{"formula": "Pm-3n V3Sn(110)/F-43m BN(110) interface", "xc": "r2SCAN+rVV10", "minimum atom–atom distance between film and substrate [Å]": 2.01, "interfacial dipole energy [eV]": -1.36}
{"formula": "NiAg3Cl6", "sg": "R-3, rhombohedral", "xc": "r2SCAN+U", "N(EF) [per eV per atom]": 0.38}
{"formula": "P-6m2 LiPd(0001) on Pnma YAlO3(001)", "xc": "r2SCAN+rVV10 with HSE06 band edges", "remark": "this method failed a lab check: a barrier's change between two metals on one substrate", "ΦBn [eV]": 2.39, "ΦBp [eV]": 4.97}
{"formula": "Be2SiC2", "sg": "P-4m2", "case": "interstitial H", "xc": "the study of a defect (r2SCAN, against HSE06's band edges)", "ΔEf of the defect at midgap under optimal growth conditions for its formation [eV]": 1.41}
{"formula": "CuPt5Fe4", "sg": "P4/mmm, tetragonal", "xc": "r2SCAN meta-GGA", "copper electric field gradient (Vzz) [×10²¹ V/m²]": -0.50, "Cu-site field-gradient asymmetry parameter": 0.00, "abs(CQ) for Cu [MHz]": 2.64, "position of the highest-frequency peak in the copper NQR spectrum [MHz]": 1.32}
{"formula": "La(SeO4)F", "sg": "C2/m", "xc": "r2SCAN meta-GGA", "Pugh's ductility index (B/G)": 3.40, "longitudinal sound velocity [km s⁻¹]": 4.31, "transverse elastic wave velocity vt [km s⁻¹]": 1.98, "average acoustic velocity [km s⁻¹]": 2.23, "T_Debye [K]": 258, "minimum phonon thermal conductivity [W/(m·K)]": 0.69}
{"formula": "GaSe", "sg": "C2/m, monoclinic", "case": "Sb_Se, Wyck. 4i, x/a = 0.34, y/b = 0, z/c = 0.32", "xc": "r2SCAN+rVV10 with HSE06 band edges", "remark": "further charges may be stable", "300 K emission peak width (FWHM) for capture of a CBM electron by the 0 charge state [eV]": 0.30}
{"formula": "Zr2Ni2Si3", "sg": "Cmcm", "xc": "r2SCAN meta-GGA", "absorption cross section per particle volume (C_abs/V) for a small sphere immersed in water, 400 to 700 nm [μm²/μm³]": 13, "absorption cross section per particle volume (C_abs/V) for a small sphere immersed in water, 700 to 1350 nm [μm²/μm³]": 4.4}
{"formula": "Nb3VCN3", "sg": "P3m1, trigonal", "xc": "PBEsol+DMFT", "largest screened d-shell local moment in the paramagnetic phase [μB]": 0.192, "max. d-shell μ_inst [μB]": 1.732, "m*/m_band": 1.157}
{"formula": "ordered In0.6Ga0.2Al0.2P", "sg": "Cm, monoclinic", "xc": "BLYP", "calculated smallest valence-to-conduction band gap at the same k-point [eV]": 0.592}
{"formula": "Ti6Zn2CN", "sg": "Fm-3m", "xc": "r2SCAN meta-GGA", "modulus of rigidity [GPa]": 111, "Young's modulus [GPa]": 272, "Poisson's ratio": 0.23, "calculated density [g/cm³]": 5.28, "K [GPa]": 167, "AU": 0.17}
{"formula": "LaPdAgZn", "sg": "R3m", "xc": "r2SCAN meta-GGA", "N(EF) [per eV per atom]": 0.53}
{"formula": "Mo4Nb", "sg": "I4/m, tetragonal", "xc": "DFT (PBEsol)", "density of electronic states g(E) within roughly 0.4 eV on either side of the Fermi level [states/eV per atom]": 0.544}
{"formula": "Ga4Ni2Zr", "sg": "Pnma, orthorhombic", "xc": "r2SCAN meta-GGA", "calculated Eg [eV]": 0.0}
{"formula": "VK2Br5", "sg": "C2, monoclinic", "xc": "r2SCAN+U+rVV10", "convex hull distance ΔE_hull [meV per atom]": 64, "calculated density [g/cm³]": 3.09}
{"formula": "Cd2HgZn3O6", "sg": "P3m1", "case": "on the lattice of Mg2HgZn3O6", "xc": "MACE-MPA-0 (machine-learned potential)", "remark": "without LO-TO splitting", "maximum zone-center phonon frequency (no LO-TO splitting) [cm⁻¹]": 629}
{"formula": "Y2C3", "sg": "I-43d", "case": "(110) surface, ending in 2 C over C and, on the other side, ending in C over Y", "xc": "r2SCAN meta-GGA", "γ_avg [J m⁻²]": 1.10, "azimuthally averaged mean surface stress (tensile > 0) [N/m]": -0.6}
{"formula": "Al9Cu2Ba3", "sg": "Immm, orthorhombic", "xc": "r2SCAN meta-GGA", "ε2^inter(3 eV)": 13, "ε2^inter(5 eV)": 5.4}
{"formula": "K2BaCu(NO2)6", "sg": "Fmmm", "xc": "r2SCAN+U", "opposite-spin valence band edge below the VBM [eV]": 0.18, "opposite-spin conduction band edge above the CBM [eV]": 0.75}
{"formula": "SnGe5Te6", "sg": "Pm, monoclinic", "case": "Sb_Ge (site 3 of 3), 1 of 10 replaced", "xc": "BLYP", "calculated widest DOS gap near the Fermi level EF [eV]": 0.293, "calculated electronic gap between occupied and empty levels [eV]": 0.000}
{"formula": "Ba6Bi3O2", "sg": "I4/mmm", "xc": "r2SCAN+rVV10", "real part of the dielectric function at 633 nm": 8.2, "imaginary dielectric function ε2(633 nm)": 2.5}
{"formula": "ZrMg6O8", "sg": "Fm-3m, cubic", "case": "Al_Zr", "xc": "r2SCAN with HSE06 band edges", "remark": "further charges may be stable; The perfect crystal gains by a distortion that a defect or a carrier set off in another calculation, so it is probably unstable at 0 K, and these numbers are for the undistorted form; Its formation energy is below zero at every Fermi level, so either the crystal takes up this defect in bulk, or a competing phase that would limit it isn't listed", "E_ZPL (electron capture, initial charge 0) [eV]": 4.73, "lattice relaxation energy for electron capture by the 0 charge state [eV]": 1.61, "average phonon energy ⟨ħω⟩ for electron trapping at a defect of charge 0 [meV]": 62, "lower bound on the Huang–Rhys factor S for electron capture in charge state 0": 25.9, "classical electron capture barrier for charge state 0 [eV]": 1.52, "emission maximum assuming radiative electron capture by a center of charge 0 [eV]": 3.13}
{"formula": "h-BN", "sg": "P6_3/mmc, hexagonal", "case": "As_i", "xc": "DD-RSH-CAM", "remark": "further charges may be stable", "E_ZPL (electron capture, initial charge +1) [eV]": 3.77, "lattice relaxation energy for electron capture by the +1 charge state [eV]": 0.62, "emission maximum assuming radiative electron capture by a center of charge +1 [eV]": 3.15, "300 K emission peak width (FWHM) for capture of a CBM electron by the +1 charge state [eV]": 0.58}
{"formula": "SbBO3", "sg": "C2/c, monoclinic", "xc": "r2SCAN+rVV10", "mh* along c [mₑ]": 3.1, "b-axis hole effective mass [mₑ]": 4.7, "hole effective mass perpendicular to the bc plane [mₑ]": 8.6}